Calculated properties

formula, symmetry, system, method, remark, result
cubic K2Sn2O3, -, valence-band holes, r2SCAN + spin-orbit coupling, -, 900 K Seebeck coefficient when doped to 1e+18 carriers per cubic centimeter 473 μV/K; 900 K Seebeck coefficient when doped to 1e+19 carriers per cubic centimeter 279 μV/K; 900 K Seebeck coefficient when doped to 1e+20 carriers per cubic centimeter 117 μV/K
Ba3Lu4O9, R3, free carriers (electrons), r2SCAN + spin-orbit coupling, -, 900 K Seebeck coefficient when doped to 1e+18 carriers per cubic centimeter -703 μV/K; 900 K Seebeck coefficient when doped to 1e+19 carriers per cubic centimeter -505 μV/K; 900 K Seebeck coefficient when doped to 1e+20 carriers per cubic centimeter -314 μV/K; 900 K Seebeck coefficient when doped to 1e+21 carriers per cubic centimeter -146 μV/K
CaLu2O4, Cmcm, valence-band holes, r2SCAN + spin-orbit coupling, -, 900 K Seebeck coefficient when doped to 1e+18 carriers per cubic centimeter 785 μV/K; 900 K Seebeck coefficient when doped to 1e+19 carriers per cubic centimeter 587 μV/K; 900 K Seebeck coefficient when doped to 1e+20 carriers per cubic centimeter 389 μV/K; 900 K Seebeck coefficient when doped to 1e+21 carriers per cubic centimeter 201 μV/K
zinc-blende BeSe, -, free carriers (electrons), r2SCAN + spin-orbit coupling, -, 900 K Seebeck coefficient when doped to 1e+18 carriers per cubic centimeter -612 μV/K; 900 K Seebeck coefficient when doped to 1e+19 carriers per cubic centimeter -415 μV/K; 900 K Seebeck coefficient when doped to 1e+20 carriers per cubic centimeter -224 μV/K; 900 K Seebeck coefficient when doped to 1e+21 carriers per cubic centimeter -77 μV/K
BaCaSiS4, P21/m, holes, HSE06 + spin-orbit coupling, -, 900 K Seebeck coefficient when doped to 1e+18 carriers per cubic centimeter 719 μV/K; 900 K Seebeck coefficient when doped to 1e+19 carriers per cubic centimeter 521 μV/K; 900 K Seebeck coefficient when doped to 1e+20 carriers per cubic centimeter 325 μV/K; 900 K Seebeck coefficient when doped to 1e+21 carriers per cubic centimeter 142 μV/K
CdSnSbAs, Cc, free carriers (electrons), HSE06 + spin-orbit coupling, -, 900 K Seebeck coefficient when doped to 1e+18 carriers per cubic centimeter -96 μV/K; 900 K Seebeck coefficient when doped to 1e+19 carriers per cubic centimeter -100 μV/K
Bi2Ge3S6, C2/m, holes, r2SCAN + spin-orbit coupling, "The undoped crystal's own electrons and holes change the coefficient by 10 μV/K or more up to 10¹⁸ per cm³ at 300 K, up to 10¹⁹ at 600 K and up to 10²⁰ at 900 K, and the second set's often at heavier doping and lower temperature too. Those values, of which some even have their sign reversed, hang on the gap, and on giving electrons and holes the same relaxation time. r2SCAN usually makes a gap too narrow. HSE06 gives these bands a gap of 0.38 eV", 900 K Seebeck coefficient when doped to 1e+18 carriers per cubic centimeter -52 μV/K; 900 K Seebeck coefficient when doped to 1e+20 carriers per cubic centimeter 170 μV/K; 900 K Seebeck coefficient when doped to 1e+21 carriers per cubic centimeter 79 μV/K
ZrCuSiAs-type LaZnAsO, P4/nmm, holes, r2SCAN + spin-orbit coupling, "The undoped crystal's own electrons and holes change the coefficient by 10 μV/K or more up to 10¹⁸ per cm³ at 900 K, and the second set's often at heavier doping and lower temperature too. Those values hang on the gap, and on giving electrons and holes the same relaxation time. r2SCAN usually makes a gap too narrow. HSE06 gives these bands a gap of 1.21 eV", 900 K Seebeck coefficient when doped to 1e+18 carriers per cubic centimeter 362 μV/K; 900 K Seebeck coefficient when doped to 1e+19 carriers per cubic centimeter 461 μV/K; 900 K Seebeck coefficient when doped to 1e+20 carriers per cubic centimeter 275 μV/K; 900 K Seebeck coefficient when doped to 1e+21 carriers per cubic centimeter 109 μV/K